Calculated properties

* orthorhombic B7 Mg1 [Imma], H interstitial (H$_{i}$), Δμ at the growth limit of lowest defect ΔH$_{f}$: r2SCAN with HSE06 band edges E$_{f}$(q = +1, E$_{F}$ = E$_{VBM}$) -0.13 eV, E$_{f}$(q = -1, E$_{F}$ = E$_{VBM}$) 3.92 eV
* rhombohedral Ca1 Hf1 Mn2 O6 [R3]: r2SCAN+U average Bader charge of Ca 1.61 e, average Bader charge of Mn 1.78 e, average Bader charge of Hf 2.67 e, average Bader charge of O -1.31 e
* Ru2WSi [I4/mmm]: r²SCAN formation energy from the elements -0.07 eV per atom
* monoclinic Co2 Hf3 Sc2 [C2/m]: r²SCAN Drude plasma energy ħΩ_p 1.62 eV, Fermi velocity v$_{F}$ (rms) 1.76 ×10⁵ m/s, product of electrical resistivity ρ and carrier mean free path λ 36.6 ×10⁻¹⁶ Ω m², lowest free-carrier plasma energy 0.96 eV, maximum Drude plasma frequency 2.30 eV, figure of merit ρλ along the optimal transport axis 19.9 ×10⁻¹⁶ Ω m²